PBEsol+DMFT predicts that a (110) slab of ScHfCo2 (space group P4/mmm, #123) (8.8 Å film) has an electronic heat capacity coefficient γ of 11.684 mJ/(mol K²). PBEsol+DMFT gives Cu2As2SeS (space group Pc, #7) an electronic heat capacity coefficient γ of 4.950 mJ/(mol K²). PBEsol+DMFT predicts that ZrTiSe4 (space group P2/m) (-3% biaxial strain in the (001) plane) has an electronic heat capacity coefficient γ of 1.860 mJ/(mol K²). PBEsol+DMFT predicts that B2 AlCo has an electronic heat capacity coefficient γ of 2.102 mJ/(mol K²). PBEsol+DMFT predicts that V2WCr2 (space group R-3m, #166) has an electronic heat capacity coefficient γ of 7.015 mJ/(mol K²). PBEsol+DMFT predicts that Rh3Ni7 (space group C2/m, #12) (-2% biaxial strain in the (100) plane) has an electronic heat capacity coefficient γ of 83.96 mJ/(mol K²). PBEsol+DMFT gives a (110) slab of L21 HfNi2Sn (4.4 Å film) an electronic heat capacity coefficient γ of 8.216 mJ/(mol K²). PBEsol+DMFT gives CoPtSe4 (space group C2/m, #12) an electronic heat capacity coefficient γ of 3.822 mJ/(mol K²). PBEsol+DMFT predicts that AlTaNi2 (space group P4/mmm, #123) has an electronic heat capacity coefficient γ of 6.680 mJ/(mol K²). Measurements on AlTaNi2 (Heusler, Fm-3m) find a Sommerfeld coefficient of 10.008 mJ/(mol K²). PBEsol+DMFT gives VFeCoPt (space group Pmmm, #47) an electronic heat capacity coefficient γ of 16.520 mJ/(mol K²). PBEsol+DMFT predicts that Ti4ZrC4 (space group I4/m, #87) has an electronic heat capacity coefficient γ of 5.706 mJ/(mol K²). PBEsol+DMFT predicts that VSn2S3Se3 (space group R3) (-1.2% biaxial strain in the (0001) plane) has an electronic heat capacity coefficient γ of 9.459 mJ/(mol K²). PBEsol+DMFT predicts that Ni7Zn (space group Fm-3m) has an electronic heat capacity coefficient γ of 102.08 mJ/(mol K²). PBEsol+DMFT predicts that Ni5Cu2Au2 (space group Immm, #71) (+2% biaxial strain in the (001) plane) has an electronic heat capacity coefficient γ of 80.541 mJ/(mol K²). PBEsol+DMFT gives a (110) slab of Zr4CrZn3 (space group P4/mmm, #123) (4.6 Å film) an electronic heat capacity coefficient γ of 18.872 mJ/(mol K²). PBEsol+DMFT predicts that BaIrRhGa5 (space group C2/m, #12) has an electronic heat capacity coefficient γ of 7.344 mJ/(mol K²). PBEsol+DMFT predicts that La2Ni4AgSb3 (space group P-4m2, #115) has an electronic heat capacity coefficient γ of 11.99 mJ/(mol K²). PBEsol+DMFT predicts that LuCu6N8 (space group Fm-3m, #225) has an electronic heat capacity coefficient γ of 33.62 mJ/(mol K²). PBEsol+DMFT gives RuPt6Ni (space group P4/mmm, #123) an electronic heat capacity coefficient γ of 44.872 mJ/(mol K²). PBEsol+DMFT predicts that a (001) slab of Rh8Sn (space group I4/mmm, #139) (3.8 Å film) has an electronic heat capacity coefficient γ of 59.778 mJ/(mol K²). PBEsol+DMFT predicts that Ti2VPtN (space group P4/mmm) (-1.5% biaxial strain in the (110) plane) has an electronic heat capacity coefficient γ of 10.770 mJ/(mol K²). PBEsol+DMFT gives TiRuAl3 (space group P3m1) an electronic heat capacity coefficient γ of 5.740 mJ/(mol K²). PBEsol+DMFT gives W2RuNi (space group P4/mmm) an electronic heat capacity coefficient γ of 6.168 mJ/(mol K²). PBEsol+DMFT gives BaRuPF (space group P4/nmm, #129) (+1% uniaxial strain along [100]) an electronic heat capacity coefficient γ of 3.520 mJ/(mol K²).